Calculated properties

crystal, symmetry, method, result
Li2SrSb2, I4/mmm, r2SCAN, net magnetization 0.00 μB per atom
LuB3O6, Ibam, GW (G0W0@r²SCAN), computed band gap Eg 8.00 eV
LaPdP, P-6m2, r2SCAN, formation energy per atom -1.43 eV atom⁻¹
SnGe2SiO8, Cmm2, PBEsol, computed minimum vertical band gap 1.724 eV